Simulation summary

monoclinic Y4CBrCl4 (C2/m) / r2SCAN+rVV10 / energy above hull 11 meV/atom / cohesive energy 5.16 eV/atom / states at Fermi level 0.40 per eV per atom / unenhanced Sommerfeld coefficient 9.4 mJ/(mol K²) / density 4.11 g/cm³
monoclinic Mg2Zn2Ga7 (C2/m) / r²SCAN / energy above hull 98 meV/atom / cohesive energy 2.38 eV/atom / states at Fermi level 0.30 per eV per atom / unenhanced Sommerfeld coefficient 7.8 mJ/(mol K²) / density 5.46 g/cm³
monoclinic LaCu2F6 (C2/m) / r²SCAN / energy above hull 134 meV/atom / cohesive energy 4.67 eV/atom / states at Fermi level 0.30 per eV per atom / unenhanced Sommerfeld coefficient 6.30 mJ/(mol K²) / density 4.75 g/cm³
NbPt2Se3 (P21/m) / r2SCAN+rVV10 / energy above hull 216 meV/atom / cohesive energy 5.03 eV/atom / states at Fermi level 0.39 per eV per atom / unenhanced Sommerfeld coefficient 5.52 mJ/(mol K²) / density 9.25 g/cm³ / formation energy with spin-orbit coupling -0.494 eV/atom
monoclinic Sc3ZrCo (C2/m) / r²SCAN / energy above hull 61 meV/atom / cohesive energy 4.58 eV/atom / states at Fermi level 0.95 per eV per atom / unenhanced Sommerfeld coefficient 11.20 mJ/(mol K²) / density 4.56 g/cm³
tetragonal Zr4CuGe (I422) / r²SCAN / energy above hull 28 meV/atom / cohesive energy 5.53 eV/atom / states at Fermi level 1.22 per eV per atom / unenhanced Sommerfeld coefficient 17.28 mJ/(mol K²) / density 7.06 g/cm³
ThSi2-type BaGe2 / r²SCAN / energy above hull 49 meV/atom / cohesive energy 3.85 eV/atom / states at Fermi level 0.37 per eV per atom / unenhanced Sommerfeld coefficient 2.58 mJ/(mol K²) / density 5.55 g/cm³ [measured: density = 5.6 g/cm³ (alpha-ThSi2 type, high-pressure phase, measured density)]
orthorhombic VPt5 (Cmmm) / r²SCAN / energy above hull 0.0 meV/atom / cohesive energy 5.90 eV/atom / states at Fermi level 1.08 per eV per atom / unenhanced Sommerfeld coefficient 15.24 mJ/(mol K²) / density 19.02 g/cm³ / formation energy with spin-orbit coupling -0.376 eV/atom